Computed values

| Crystal | Space group | Functional | Result |
|---|---|---|---|
| Mo2Co3Al | P63/mmc | GGA-PBEsol | cell volume 145.0 Å³; number of formula units Z 2 |
| L12 YbIn3 | - | r2SCANh | cell volume 98.36 Å³; number of atoms in the cell 4 |